DFT results

1. HfVSi2O7 (space group C2): r2SCAN+U 50 K vibrational entropy 9 J/(mol K), 100 K vibrational entropy 40 J/(mol K), 200 K vibrational entropy 111 J/(mol K), 298 K vibrational entropy 176 J/(mol K), 600 K vibrational entropy 327 J/(mol K), 1000 K vibrational entropy 455 J/(mol K)
2. Y-Cu-Al compound YCu2Al (space group R-3m): r²SCAN E_above_hull 34 meV/atom, cohesive energy 4.25 eV per atom, DOS(EF) 0.35 per eV per atom, γ_bare 3.28 mJ/(mol K²), mass per unit volume 5.78 g/cm3
3. Pd-In compound Pd5In (space group C2/m): r²SCAN E_above_hull 4 meV/atom, cohesive energy 4.16 eV per atom, DOS(EF) 0.69 per eV per atom, γ_bare 9.78 mJ/(mol K²), mass per unit volume 11.48 g/cm3
4. TiSe2 (space group Pa-3): PBEsol+DMFT electronic heat capacity coefficient 3.900 mJ/(mol K²)
5. Sr-Ga compound Sr2Ga (space group C2/m): r2SCAN+rVV10 E_above_hull 8 meV/atom, cohesive energy 2.64 eV per atom, DOS(EF) 0.50 per eV per atom, γ_bare 3.51 mJ/(mol K²), mass per unit volume 3.44 g/cm3
6. Mn-Co-Pt-Al compound MnCoPtAl (space group F-43m): r²SCAN E_above_hull 0.0 meV/atom, cohesive energy 5.02 eV per atom, DOS(EF) 0.21 per eV per atom, γ_bare 2.00 mJ/(mol K²), mass per unit volume 10.54 g/cm3, E_form (SOC) -0.704 eV per atom
7. CaBiO3 (calcium bismuth oxide) (space group R3): r²SCAN 50 K vibrational entropy 10.0 J/(mol K), 100 K vibrational entropy 32.5 J/(mol K), 200 K vibrational entropy 80.0 J/(mol K), 298 K vibrational entropy 118.5 J/(mol K), 600 K vibrational entropy 197.0 J/(mol K), 1000 K vibrational entropy 259.0 J/(mol K)
8. Zn-In compound Zn11In (space group I41/amd): r²SCAN E_above_hull 38 meV/atom, cohesive energy 1.51 eV per atom, DOS(EF) 0.23 per eV per atom, γ_bare 6.4 mJ/(mol K²), mass per unit volume 7.28 g/cm3
9. La5PtAu2 (space group Pbam): r²SCAN E_above_hull 43 meV/atom, cohesive energy 4.79 eV per atom, DOS(EF) 1.17 per eV per atom, γ_bare 22.00 mJ/(mol K²), mass per unit volume 8.94 g/cm3, E_form (SOC) -0.782 eV per atom
10. PuSn2Sb (plutonium tin antimonide) (space group P4/mmm): r2SCAN+rVV10 E_above_hull 11 meV/atom, cohesive energy 3.85 eV per atom, DOS(EF) 0.68 per eV per atom, γ_bare 6.40 mJ/(mol K²), mass per unit volume 9.87 g/cm3, E_form (SOC) -0.463 eV per atom
11. Sc-Ni-Ir-Zn compound ScNiIrZn (space group Pmmm): r²SCAN E_above_hull 101 meV/atom, cohesive energy 4.91 eV per atom, DOS(EF) 0.19 per eV per atom, γ_bare 1.76 mJ/(mol K²), mass per unit volume 10.59 g/cm3, E_form (SOC) -0.574 eV per atom
12. CaRh3B2 (space group P6/mmm): r²SCAN Cv(50 K) 24.0 J/(mol K), Cv(100 K) 65.4 J/(mol K), Cv(200 K) 107.4 J/(mol K), Cv(298 K) 126.0 J/(mol K), Cv(600 K) 142.8 J/(mol K), Cv(1000 K) 147.0 J/(mol K)